Simulation summary

hexagonal HfSi (space group #194) by hybrid DFT (HSE06) -> calculated band gap 0.0 eV